{"compound": "Ti-Fe-Ir compound TiFe2Ir", "space_group": "F-43m, #216", "method": "r²SCAN", "log moment slope with log volume": 1.09, "hydrostatic bulk modulus [GPa]": 199}
{"compound": "SrNiRhGe2 (strontium nickel rhodium germanide)", "space_group": "I-4m2, #119", "method": "r²SCAN", "log moment slope with log volume": 1.38, "hydrostatic bulk modulus [GPa]": 77.5}
{"compound": "CaCrCoP2 (calcium chromium cobalt phosphide)", "space_group": "I-4m2, #119", "method": "r²SCAN", "log moment slope with log volume": 1.20, "hydrostatic bulk modulus [GPa]": 55.0}
{"compound": "CrTi4S8", "space_group": "C2/m", "method": "r²SCAN", "log moment slope with log volume": 1.48, "hydrostatic bulk modulus [GPa]": 57.7}